Computed values

r2SCAN+rVV10 gives TiN(001)/W$_{2}$C(101) a work of separation W$_{sep}$ of 3.08 J/m2, a work of adhesion (limited to the metal's work of cohesion) of 3.08 J/m2, a Young contact angle θ$_{Y}$ of 43 degrees and an equilibrium interfacial distance d$_{0}$ of 1.92 Å.
r2SCAN+rVV10 gives tetragonal SnO$_{2}$(101) covered by monoclinic Ga$_{2}$O$_{3}$(100) a work of separation W$_{sep}$ of 1.56 J/m2, a minimum atom–atom distance between film and substrate of 1.87 Å and an interface dipole of -0.574 eV.
r2SCAN+rVV10 predicts that orthorhombic ZrO$_{2}$(110) covered by cubic Ag(110), fit 2 (remark: this method failed a lab check: work of separation) has a work of separation W$_{sep}$ of 1.04 J/m2.
r2SCAN+rVV10 gives SiSb$_{2}$Te$_{4}$ (2L) (remark: this method failed a lab check: work of separation) an ideal work of separation of 0.343 J/m2.
r2SCAN+rVV10 gives Fd-3m Ge(100) on R3m MoS2(0001) a work of separation W$_{sep}$ of 0.426 J/m2, a minimum atom–atom distance between film and substrate of 2.63 Å and an interface dipole of -0.288 eV.
r2SCAN+rVV10 gives monoclinic NdSe$_{2}$(100) covered by orthorhombic BiInO$_{3}$(110) a work of separation W$_{sep}$ of 0.677 J/m2, a minimum atom–atom distance between film and substrate of 2.27 Å and an interface dipole of -1.61 eV.
r2SCAN+rVV10 predicts that Rh(001)/AlF$_{3}$(01$\bar{1}$2) (remark: this method failed a lab check: a work of adhesion's change between two substrates) has a work of separation W$_{sep}$ of 0.510 J/m2, a work of adhesion (limited to the metal's work of cohesion) of 0.508 J/m2 and a Young contact angle θ$_{Y}$ of 147 degrees.
r2SCAN+rVV10 predicts that tetragonal LaCuOSe(100) covered by cubic Th(110) (remark: this method failed a lab check: work of separation) has a work of separation W$_{sep}$ of 1.80 J/m2.